DFT results

AsGa3N2 in I-4m2 by DFT-PBEsol → cell volume (Z = 2) 174.6 Å³